Simulation summary

We ran r²SCAN on PbCO3 [R3m, #160] and found that its volume of the conventional unit cell (hexagonal axes) is 192.9 Å³ and its number of formula units Z is 3.
When HfZrCl8 [P2] is calculated with MACE-MPA-0+D3(BJ) (machine-learned potential), the volume of the conventional unit cell is 280.9 Å³ and the number of atoms in the cell is 10.